Computed values

compound & symmetry & method & result \\
\hline
Sc5Mg2NiPd2 & P4/mbm & r2SCAN & average QTAIM charge of Sc 1.33 e; average QTAIM charge of Mg 0.63 e; average QTAIM charge of Ni -2.59 e; average QTAIM charge of Pd -2.65 e \\
CaCd2 & P63/mmc & r2SCAN & average QTAIM charge of Ca 1.33 e; average QTAIM charge of Cd -0.66 e \\
monoclinic C$_{11}$H$_{11}$ClN$_{2}$O & P2$_{1}$, no. 4 & r²SCAN+rVV10 & average QTAIM charge of C 0.23 e; average QTAIM charge of H 0.14 e; average QTAIM charge of O -1.25 e; average QTAIM charge of N -1.28 e; average QTAIM charge of Cl -0.25 e \\
rhombohedral Gd$_{2}$Pd$_{6}$Si (gadolinium palladium silicide) & R$\bar{3}$m, no. 166 & r2SCAN & average QTAIM charge of Gd 1.67 e; average QTAIM charge of Pd -0.70 e; average QTAIM charge of Si 0.88 e \\
SrAs & Pbca & r²SCAN+rVV10 & average QTAIM charge of Sr 1.40 e; average QTAIM charge of As -1.40 e \\
monoclinic Ti$_{2}$Nb$_{4}$C$_{3}$S$_{3}$ & C2/c, no. 15 & r2SCAN & average QTAIM charge of Ti 1.63 e; average QTAIM charge of Nb 1.57 e; average QTAIM charge of C -1.92 e; average QTAIM charge of S -1.26 e \\
trigonal Rb$_{3}$CaNi$_{2}$F$_{9}$ (rubidium calcium nickel fluoride) & P$\bar{3}$m1, no. 164 & r²SCAN+U & average QTAIM charge of Rb 0.90 e; average QTAIM charge of Ca 1.66 e; average QTAIM charge of Ni 1.49 e; average QTAIM charge of F -0.82 e \\
Tl4Br3F2 & C2/m & r²SCAN+rVV10 & average QTAIM charge of Tl 0.80 e; average QTAIM charge of Br -0.55 e; average QTAIM charge of F -0.78 e \\